First-principles data

monoclinic Pd$_{3}$Ca$_{2}$Si$_{2}$ (C2/m)
functional: r²SCAN
N(E$_{F}$): 0.26 per eV per atom

orthorhombic Ta$_{3}$N$_{5}$, $\mathrm{Ge_{Ta}}$ center, 8f site at (0, 0.13, 0.56), in equilibrium with the host's decomposition products
functional: r2SCAN with HSE06 band edges
defect formation energy ΔH$_{D}$,q (q = +3, E$_{F}$ = E$_{V}$): 1.07 eV
defect formation energy ΔH$_{D}$,q (q = +2, E$_{F}$ = E$_{V}$): 1.85 eV
defect formation energy ΔH$_{D}$,q (q = -1, E$_{F}$ = E$_{V}$): 4.49 eV

monoclinic RbAuI$_{4}$O$_{12}$ (C2)
functional: r²SCAN
remark: signs depend on the cell's orientation
r43 (ionic): -5.37 pm/V
r61 (ionic): -4.16 pm/V
r22 (ionic): -3.36 pm/V
r32 (ionic): -2.93 pm/V
r12 (ionic): -1.15 pm/V
r41 (ionic): -2.16 pm/V

Fm$\bar{3}$m K$_{2}$PdCl$_{6}$(100)/C2/c SrSiO$_{3}$(10$\bar{1}$) stack
functional: r2SCAN+rVV10 with HSE06 band edges
valence band offset (K$_{2}$PdCl$_{6}$ relative to SrSiO$_{3}$): -0.13 eV
conduction band offset (K$_{2}$PdCl$_{6}$ relative to SrSiO$_{3}$): -4.45 eV

tetragonal ordered ZnTe$_{0.125}$Se$_{0.875}$ (P$\bar{4}$m2), carriers: electrons
functional: HSE
minimum direct CB1–CB2 splitting near the CBM (HSE06, up to 5 eV): 1.29 eV

monoclinic CaSe$_{2}$O$_{6}$ (P2$_{1}$/c)
functional: HSE
theoretical bandgap: 5.06 eV

non-crystalline 73.4HfO$_{2}$-14.6Sc$_{2}$O$_{3}$-12Al$_{2}$O$_{3}$ (mol%)
functional: r2SCAN+rVV10
remark: a learned potential made the glass; this method failed its lab check; its conductivities tend to be low
AF thermal conductivity at 100 K: 0.393 W/m-K
AF thermal conductivity at 150 K: 0.565 W/m-K
AF thermal conductivity at 200 K: 0.699 W/m-K
AF thermal conductivity at 250 K: 0.797 W/m-K
AF thermal conductivity at 400 K: 0.957 W/m-K
AF thermal conductivity at 500 K: 1.01 W/m-K

orthorhombic InTi$_{3}$N (Cmcm)
functional: r²SCAN
modulus of rigidity: 80.9 GPa
modulus of elasticity in tension: 204 GPa
Poisson's coefficient ν: 0.26
ρ$_{calc}$: 6.03 g/cc
bulk modulus under hydrostatic loading: 138 GPa
A^U: 0.37
experiment: InTi3N (cubic, Pm-3m): density = 6.15 g/cm³ (X-ray density)